Nb3Ir in Pm-3n
functional: r2SCAN meta-GGA
CIELAB lightness L*: 84
color coordinate a*: -2
yellowness (b*): 2
CIELAB chroma: 3

La2MnPd3P4 in P-4m2, tetragonal
functional: r2SCAN meta-GGA
unsigned quadrupole coupling constant (QCC) of Mn: 5.32 MHz
frequency of the uppermost Mn NQR line: 1.59 MHz

C15 PrMg2(100) on a cubic Laves phase PrPt2(100) substrate
functional: r2SCAN+rVV10
work of interfacial separation: 2.79 J/m²
shortest distance across the interface: 2.58 Å
work function difference (PrMg2 minus PrPt2): -1.21 eV

La5Y3Te8 in R-3m
functional: r2SCAN+rVV10
calculated VBM–CBM gap: 0.00 eV

Rb2Pt(SeO3)2 in C2/m, monoclinic
functional: r2SCAN+rVV10
E_form: -1.15 eV atom⁻¹

inverse spinel Zn2SnO4 in P4122, tetragonal, (103) surface plane
functional: r2SCAN+rVV10
remark: may be polar
specific surface energy: 1.62 J/m²

Mg2In5 in P4/mbm, tetragonal
functional: r2SCAN meta-GGA
bulk modulus: 45 GPa

Ni4PdAu in F-43m, cubic
functional: r2SCAN meta-GGA
Ni 3d partial density of states at the Fermi level per eV per Ni atom: 1.01
Pd 4d partial density of states at the Fermi level per eV per Pd atom: 0.58
Au 5d partial density of states at the Fermi level per eV per Au atom: 0.17

NdCrOSe2 in C2/m
functional: HSE06 hybrid DFT
remark: 4f levels left out
calculated direct gap Eg^dir: 1.07 eV

TbRhO3 in Pnma, orthorhombic, (001) surface plane, 2 O termination above O, from the bulk band edges
functional: r2SCAN meta-GGA
remark: 4f levels left out
surface electron affinity (EA): 3.77 eV

MgB2O4 in Pbcn, at 600 K
functional: r2SCAN meta-GGA
lattice contribution to the thermal conductivity along a within one grain of size 100 nm: 2.4 W/(m·K)
κL along b in a single 100 nm grain: 8.1 W/(m·K)
intragranular κ_lat along the c axis (grain size 100 nm): 2.1 W/(m·K)

Sm2UN4 in Pbam, orthorhombic
functional: r2SCAN meta-GGA
mean atomic volume: 14.9 Å^3/atom

AgNbS3 in P21/m
functional: HSE06+D3(BJ)
remark: doubtful: it includes the strain energy of another functional's geometry
E_form: -0.78 eV atom⁻¹

Cs4CaPb3F12 in Im-3m, cubic
functional: HSE06 hybrid DFT
calculated SOC-corrected band gap: 3.60 eV

SmNiGe3 in Cmmm
functional: r2SCAN meta-GGA
superconducting energy gap in the absence of 4f moments: 0.059 meV
London penetration depth λL without 4f magnetic moments: 58 nm
superconducting ξ with 4f magnetism excluded: 1700 nm
γ (with electron-phonon mass enhancement): 4.1 mJ/(K² mol of formula units)
total density of states at EF (spin up + spin down): 0.24 per eV per atom
Drude plasma frequency: 4.0 eV

Ho2Si4CN6 in P21/c, monoclinic
functional: HSE06 hybrid DFT
remark: 4f levels left out
calculated VBM–CBM gap: 4.42 eV

SrFeAuP in P4/nmm
functional: r2SCAN meta-GGA
Sr 4d partial density of states at the Fermi level per eV per Sr atom: 0.31
Fe 3d partial density of states at the Fermi level per eV per Fe atom: 0.52
Au 5d partial density of states at the Fermi level per eV per Au atom: 0.042
P 3p partial density of states at the Fermi level per eV per P atom: 0.080

FrAuSiS3 in C2/m, monoclinic
functional: HSE06 hybrid DFT
calculated VBM–CBM gap: 2.93 eV

Sr4YZn5 in P4/mmm, tetragonal
functional: r2SCAN meta-GGA
interband imaginary permittivity ε″ at 0.5 eV: 73
interband imaginary permittivity ε″ at 0.75 eV: 46
interband imaginary permittivity ε″ at 1 eV: 21
interband imaginary permittivity ε″ at 1.25 eV: 14
interband imaginary permittivity ε″ at 1.5 eV: 12
interband imaginary permittivity ε″ at 2 eV: 11

monoclinic Zn2V2O7(110) on a rhombohedral MoS2(0001) substrate
functional: r2SCAN+rVV10
work of interfacial separation: 0.272 J/m²
shortest distance across the interface: 2.91 Å
interface dipole potential step ΔV: 0.0777 eV

ZnSb2 in P21/c, monoclinic, temperature: 300, bands: hse06, carriers: holes, doping: 19
functional: strained cells' levels (r2SCAN, without spin-orbit coupling)
hole deformation potential: 2.8 eV

Sn4Cd2S3Te3 in P3m1
functional: r2SCAN meta-GGA
near-Fermi-level density of states (DOS, window half-width ≈ 0.4 eV): 0.093 states/eV per atom

ScHfZr2As4 in P2/m, monoclinic
functional: r2SCAN meta-GGA
electronic density of states at the Fermi level N(EF): 0.43 per eV per atom

InB3Sb2As2 in Amm2, orthorhombic, -4.5% biaxial strain parallel to (001), zero out-of-plane strain
functional: TM
remark: doubtful: it relaxed to a cell whose proportions differ from the given one's by over 8%
near-Fermi-level density of states (DOS, window half-width ≈ 0.2 eV): 0.177 states/eV per atom
E(ε) − E(0): 54.69 meV atom⁻¹
average in-plane stress (tensile positive): -11.68 GPa

EuMgF4 in Cmcm
functional: r2SCAN meta-GGA
elastic stiffness C44: 13.9 GPa
elastic stiffness C55: 60.1 GPa
elastic stiffness C66: 25.4 GPa

CsPH in P1, triclinic
functional: r2SCAN + SOC
valence-band spin splitting: 3 meV
magnitude of the conduction-band spin splitting: 2 meV

Bi14Mo5O36 in C2, monoclinic, O vacancy (V_O), on the 4c site with fractional coordinates (0.12, 0.78, 0.02)
functional: HSE06 hybrid DFT
remark: further charges may be stable
charge-state transition level (+/2+) referenced to the VBM: 2.71 eV
charge-state transition level (+/2+) under the CBM: 0.92 eV
charge-state transition level (0/+) referenced to the VBM: 3.34 eV

Sc6Mg5Al in Cmmm, orthorhombic
functional: r2SCAN meta-GGA
remark: metallic, and in good metals electrons carry most of the heat
bulk/shear modulus ratio: 1.56
longitudinal sound velocity vL: 6.36 km s⁻¹
shear-wave speed cs: 3.74 km s⁻¹
mean sound speed: 4.14 km s⁻¹
ΘD: 437 K
minimal lattice thermal conductivity (k_min): 0.97 W/(m·K)

AgIn2AsTe2 in I-4m2, (001) surface, ending in half a plane of Ag over Te
functional: r2SCAN+rVV10
perpendicular relaxation of the outermost silver atoms away from the slab's central plane: -1.44 Å

Li2Ca7TlN2 in Cmmm, orthorhombic
functional: r2SCAN meta-GGA
Ca 3d partial density of states at the Fermi level per eV per Ca atom: 0.39
Tl 6s partial density of states at the Fermi level per eV per Tl atom: 0.017
Tl 6p partial density of states at the Fermi level per eV per Tl atom: 1.15
N 2p partial density of states at the Fermi level per eV per N atom: 0.072

HfTiFe4 in F-43m, cubic
functional: r2SCAN meta-GGA
elastic stiffness C11: 251 GPa
elastic stiffness C12: 100 GPa
elastic stiffness C44: 107 GPa

NaGa4SnSb3 in P-43m, cubic
functional: r2SCAN+rVV10
calculated density: 5.34 g/cc
energy above the convex hull of competing phases: 54 meV atom⁻¹
cohesive energy: 2.97 eV atom⁻¹
electronic density of states at the Fermi level N(EF): 0.00 per eV per atom